Simulation summary

We ran DFT-LDA on ReWTe4 (space group No. 187) (superlattice, 1/1 stacking) and found that its electronic DOS in a window of about ±0.4 eV centered on the Fermi energy is 0.568 states/eV per atom, its largest local spin magnetic moment μ_spin is 0.000 μB and its electron spin polarization in an energy window around EF is 2.14 %.
We ran rVV10 on a neutral Pt-site vacancy (site 2 of 5) in ordered PtSe1.8Te0.2 (space group No. 1) (30 atoms per supercell) and found that its electronic DOS in a window of about ±0.4 eV centered on the Fermi energy is 0.396 states/eV per atom.
When GaBiS2 (space group No. 13) is calculated with DFT-LDA, the electronic DOS in a window of about ±0.4 eV centered on the Fermi energy is 0.122 states/eV per atom.
We ran r2SCAN+rVV10 on BaLaTi2N5 (space group No. 123) and found that its electronic DOS in a window of about ±0.4 eV centered on the Fermi energy is 0.486 states/eV per atom.
We ran r2SCAN+SOC on Sn substituting for In in Ni2Au2In (space group C2/c) (1 in 6) and found that its electronic DOS in a window of about ±0.4 eV centered on the Fermi energy is 0.621 states/eV per atom.
We ran PBEsol+SOC on TlFeBr3 (space group No. 62) and found that its electronic DOS in a window of about ±0.4 eV centered on the Fermi energy is 0.644 states/eV per atom, its largest local spin magnetic moment μ_spin is 3.431 μB and its highest atom-resolved orbital moment mL in absolute value is 0.146 μB.
When TiHf2TaSe8 (space group No. 10) is calculated with HSE06+D3(BJ), the electronic DOS in a window of about ±0.4 eV centered on the Fermi energy is 0.241 states/eV per atom.
When ZrCu2Ga (space group No. 225) is calculated with HSE, the electronic DOS in a window of about ±0.4 eV centered on the Fermi energy is 0.246 states/eV per atom.